Task: estimate the HSE06 result for IrCoGeSi (Pmn21).
Answer: cell volume V 106.3 Å³ and number of atoms in the cell 8

Q: What does r2SCAN give for rhombohedral In$_{4}$GaAs$_{2}$Sb$_{3}$ (R3m)?
A: The cell volume (hexagonal axes, 30 atoms) is 937.3 Å³.

Q: What does PET-OMat-S (machine-learned potential) give for monoclinic KN$_{3}$ (potassium azide) (C2/m)?
A: The unit-cell volume is 170.3 Å³ and the number of formula units Z is 2.

Q: What does r2SCAN give for CaZn2GaAl (I-4m2)?
A: The conventional cell volume (10 atoms) is 187.7 Å³.

Task: estimate the PBEsol result for tetragonal NbRh$_{4}$Al$_{5}$ (P4/mmm).
Answer: volume of the unit cell (Z = 1) 137.8 Å³ and volume per atom 13.78 Å³

Q: What does r2SCAN give for Ca2Hf3Ta2O13 (P1)?
A: The conventional cell volume is 230.2 Å³ and the number of formula units Z is 1.

Task: estimate the optB88-vdW result for rhombohedral HgPbCl$_{6}$ (R$\bar{3}$).
Answer: unit cell volume (hexagonal axes) 641.0 Å³ and number of formula units Z 3

Task: estimate the r2SCAN+D3(BJ) result for CsKIn2O2 (Cm).
Answer: unit cell volume 302.5 Å³ and number of formula units Z 2

Task: estimate the r2SCAN result for InGaSb2 (Pmn21).
Answer: volume of the conventional unit cell 255.3 Å³ and number of atoms in the cell 8

Task: estimate the vdW-DF2 result for NbO (R-3m).
Answer: cell volume V (hexagonal axes) 71.39 Å³ and number of atoms in the cell 6

Q: What does r2SCAN+U give for monoclinic K$_{2}$Cu$_{9}$CdV$_{6}$O$_{26}$ (Pm)?
A: The cell volume V is 540.3 Å³ and the number of formula units Z is 1.

Task: estimate the r2SCAN+rVV10 result for monoclinic HfSn$_{2}$O$_{4}$ (P2$_{1}$/c).
Answer: volume of the conventional unit cell 412.4 Å³ and number of formula units Z 4

Q: What does MACE-MPA-0 (machine-learned potential) give for Pb4Zn2S3Se3 (P3m1)?
A: The cell volume (12 atoms) is 377.9 Å³.

Task: estimate the PET-MAD-S 1.6 (machine-learned potential) result for trigonal HgGeN$_{2}$ (P3m1).
Answer: unit cell volume 55.14 Å³ and number of atoms in the cell 4

Task: estimate the PBE result for matlockite-type SrFCl (P4/nmm).
Answer: unit cell volume 122.4 Å³ and number of atoms in the cell 6

Task: estimate the optB88-vdW result for D022 vanadium trialuminide.
Answer: unit cell volume 118.0 Å³, number of atoms in the cell 8 and volume per atom 14.74 Å³

Task: estimate the r2SCAN result for rhombohedral LiBiSe$_{2}$ (R$\bar{3}$m).
Answer: unit cell volume (hexagonal axes, Z = 3) 290.4 Å³

Task: estimate the r2SCAN result for FeCoP2 (Pmc21).
Answer: volume of the conventional unit cell (8 atoms) 89.36 Å³ and volume per atom 11.17 Å³

Task: estimate the r2SCAN result for LiYTi2O6 (Pmc21).
Answer: volume of the conventional unit cell 216.6 Å³ and number of formula units Z 2

Q: What does r2SCAN give for cubic Cu$_{3}$Ga (Pm$\bar{3}$m)?
A: The cell volume is 48.56 Å³, the number of atoms in the cell is 4 and the volume per atom is 12.14 Å³.

Task: estimate the r2SCAN+rVV10 result for cubic Sr$_{2}$Mn$_{2}$OF$_{6}$ (Fd$\bar{3}$m).
Answer: cell volume (88 atoms) 1292 Å³ and volume per atom 14.68 Å³

Task: estimate the r2SCAN result for monoclinic LiInSi$_{2}$O$_{6}$ (C2/c).
Answer: unit cell volume (Z = 4) 450.8 Å³

Q: What does r2SCAN+rVV10 give for tetragonal LiCu$_{2}$TaTe$_{4}$ (P$\bar{4}$2m)?
A: The volume of the unit cell (Z = 1) is 224.2 Å³ and the volume per atom is 28.03 Å³.

Q: What does PBE give for TmCo₂ScO₆ (Pmn2₁)?
A: The unit cell volume (20 atoms) is 196.8 Å³.

Task: estimate the r2SCANh result for Li4Ba3Ti2N6 (C2/m).
Answer: volume of the conventional unit cell (30 atoms) 442.5 Å³

Q: What does PET-OMat-S (machine-learned potential) give for orthorhombic Ga$_{2}$Al$_{2}$PAs$_{3}$ (Fmm2)?
A: The unit-cell volume is 733.5 Å³ and the number of formula units Z is 4.

Task: estimate the r2SCAN+D4 result for monoclinic Cu$_{2}$Ag$_{2}$In (Cm).
Answer: unit cell volume (10 atoms) 155.4 Å³ and volume per atom 15.54 Å³

Q: What does PBEsol give for Zr6AuBi2 (P-62m)?
A: The cell volume (9 atoms) is 201.4 Å³.

Task: estimate the PET-MAD-S 1.6 (machine-learned potential) result for orthorhombic WRuO$_{4}$ (Cmmm).
Answer: cell volume (Z = 2) 130.7 Å³ and volume per atom 10.89 Å³

Q: What does r2SCAN give for tetragonal Sc$_{2}$TiPt$_{3}$ (P4/mmm)?
A: The cell volume is 102.8 Å³, the number of atoms in the cell is 6 and the volume per atom is 17.14 Å³.

Q: What does r2SCAN+rVV10 give for trigonal MnBr$_{3}$ (manganese(III) bromide) (P3$_{1}$)?
A: The unit cell volume is 319.6 Å³, the number of formula units Z is 3 and the volume per atom is 26.63 Å³.

Q: What does GFN1-xTB (tight binding) give for monoclinic InGa$_{2}$Al$_{3}$P$_{6}$ (Cm)?
A: The conventional cell volume (24 atoms) is 537.5 Å³ and the volume per atom is 22.40 Å³.